Simulation summary

With r2SCAN with HSE06 band edges, we obtain for Be on B's site in Sr7Zr(BO3)6 (space group R-3) a spectral width of the emission at room temperature (e⁻ capture, initial q = 0) of 0.77 eV.
With DFT (r2SCAN), we obtain for the C_O-Ta_Hf complex in monoclinic HfO2 (space group P21/c) (remark: the host may rearrange around C_O–Ta_Hf(+5); C_O–Ta_Hf(+5) may not be converged) a (5+/4+) defect level above the top of the valence band of 1.35 eV.
With r2SCAN+U, we obtain for MnO4Rb2 (space group Pnma) a formation energy from the elements of -1.69 eV per atom.
With SevenNet-0 (machine-learned potential), we obtain for rhombohedral FeLaO3 ([11-20] axis strained by +2%, remaining dimensions unchanged) an axial stress under uniaxial loading (tensile positive) of 4.912 GPa.